Simulation summary

rev-vdW-DF2 predicts that germanium monophosphide (GeP) in P-3m1 has a cell volume (4 atoms) of 81.54 Å³ and a volume per atom of 20.39 Å³. PBE predicts that La3Zr2SbSe2 in P4/mmm has a cell volume of 439.5 Å³ and a number of formula units Z of 2. SG4 predicts that Cu3AgGe2S4Te2 in P1 has a cell volume of 253.9 Å³ and a number of atoms in the cell of 12. LDA predicts that zinc metasilicate (ZnSiO3) in C2/m has a volume of the unit cell of 184.5 Å³ and a number of atoms in the cell of 20. r2SCAN predicts that AlNb5HfN7 in I4mm has a conventional cell volume (28 atoms) of 295.6 Å³. MACE-MPA-0 (machine-learned potential) predicts that Ta2Nb2Mo3Pt in Pmmm has a volume of the conventional unit cell (Z = 1) of 135.3 Å³ and a volume per atom of 16.91 Å³. r2SCAN predicts that TaAsTe in Immm has a conventional cell volume (Z = 4) of 254.4 Å³. PET-OMat-S (machine-learned potential) predicts that Al4Ba in I4/mmm has a volume of the unit cell (10 atoms) of 237.5 Å³.